Q: What does r²SCAN+rVV10 give for CaIn6Bi2 (space group C2/m, No. 12)?
A: The ΔH_f is -0.2 eV/atom.